DFT results

According to PET-OMAD-S (machine-learned potential), Y2PS (space group P4/mmm) has a cell volume of 84.69 Å³ and a number of atoms in the cell of 4.

At the DFT (PBEsol) level, tetragonal MgAgF4 (space group I4/mcm) shows a cell volume of 279.1 Å³, a number of formula units Z of 4 and a volume per atom of 11.63 Å³.